The Cu_Ni defect in Co2NiB (C2, #5) (1 out of 8) was studied in DFT-PBEsol, where its electronic density of states near the Fermi level (within about 0.4 eV) equals 1.012 states/eV per atom, its spin polarization around the Fermi energy equals -49.46 %, its net magnetic moment of the simulation cell (spin only) equals 19.92 μB and its largest single-site spin moment (m_max) equals 1.452 μB.
Within r2SCAN+SOC, the O_N defect (site 3 of 6) in Ta5W2CN6 (P3m1, #156) (x_O = 16.7%) is found to have an electronic density of states near the Fermi level (within about 0.4 eV) of 0.294 states/eV per atom.